Simulation summary

## ordered Sn₀.₁₂₅Ge₀.₇₅Si₀.₁₂₅ (space group P3m1)
PBEsol results
lowest optical phonon frequency at Γ (imaginary shown as negative): 41.05 cm-1

## NiSnF6 (space group R-3), at 10 GPa
HSE06 results
relative volume change: -20.01 %

## C₁₄H₃₄N₄O₄ (space group P-1)
r²SCAN+rVV10 results
computed minimum direct band gap: 6.05 eV

## ordered Cd₀.₅Hg₀.₅Te₀.₇₅S₀.₂₅ (space group P1)
r2SCAN results
remark: doubtful: the gap is so narrow that the bands may be inverted
orientationally averaged effective hole mass (harmonic average): 0.083 m₀

## TbOsB4 (space group Pbam)
r2SCAN results
volume-normalised absorption cross-section of a small spherical particle in water over 400–700 nm: 10 μm²/μm³
volume-normalised absorption cross-section of a small spherical particle in water over 700–1350 nm: 6.8 μm²/μm³

## Na₂RhF₈ (space group C2/m)
r2SCAN results
heat of formation: -1.97 eV per atom

## ordered Cd₀.₅Zn₀.₅Se (space group Pmn2₁), antisite selenium on the cadmium sublattice (Se_Cd), in the growth limit that most favours this defect
r²SCAN+rVV10 with HSE06 band edges results
remark: further charges may be stable
defect formation enthalpy with the Fermi energy at midgap: 1.33 eV

## a-Si₄₂.₈₆N₅₇.₁₄, carbon substitutional on nitrogen (C_N), average over sites
HSE06 results
remark: this method failed its lab check in oxides; a learned potential made the glass
ε(+1/0) − Ev: 1.52 eV
donor ionization energy (+1/0): 2.69 eV
acceptor ionization energy (0/−1): 1.69 eV
Ec − ε(0/−1): 2.51 eV
ε(+1/−1) − Ev: 1.61 eV
Ec − ε(+1/−1): 2.60 eV